Simulation summary

CrNbN [P4/nmm] was studied in GGA-PBEsol, where its total magnetic moment per formula unit equals 0.00 μB.

Within r²SCAN, NaNi3O5 [Pnma] is found to have a total magnetic moment per formula unit of 0.00 μB.

Sr2CrTaO6 [I4/m] was studied in Hartree-Fock (remark: not the ground state), where its total magnetic moment per formula unit equals 3.0 μB.

Y5Pt3Hg2Pb5 [I-4m2] was studied in r²SCAN, where its total magnetic moment per formula unit equals 0.00 μB.

FeMn3PtNi3 [P-4m2] was studied in GGA-PBE (remark: another spin order may be lower), where its total magnetic moment per formula unit equals 14.96 μB.

CuPbMg2O4 [Pmm2] was studied in r2SCAN+rVV10 (remark: another spin order may be lower), where its total magnetic moment per formula unit equals 1.00 μB.

Within r²SCAN, MgTi2MnIr2Ga2 [P-4m2] is found to have a total magnetic moment per formula unit of 0.00 μB.

Within r²SCAN, Mg4RhPt [P4/mmm] is found to have a total magnetic moment per formula unit of 0.00 μB.

Mn2HfZrO6 [R3] was studied in r²SCAN, where its total magnetic moment per formula unit equals 0.00 μB.

Within r2SCAN+rVV10, CsCl2F [R3m] is found to have a total magnetic moment per formula unit of 0.00 μB.

Ca2CuO3 [Immm] was studied in LAK (remark: in its own antiferromagnetic order), where its total magnetic moment per formula unit equals 0.00 μB.

Within r²SCAN, Mn2GeSe4 [Cmmm] (remark: not the ground state) is found to have a total magnetic moment per formula unit of 0.00 μB.

Within rMS-RPBEl, CuAgMnSbS4 [I-4] (remark: another spin order may be lower) is found to have a total magnetic moment per formula unit of 4.07 μB.

Within r2SCAN+rVV10, BaGa2Sb2 [Pnma] is found to have a total magnetic moment per formula unit of 0.00 μB.

MnUO4 [Imma] was studied in r2SCAN+U, where its total magnetic moment per formula unit equals 5.00 μB.

LiFeSn2O6 [R3] was studied in r²SCAN (remark: another spin order may be lower), where its total magnetic moment per formula unit equals 5.0 μB.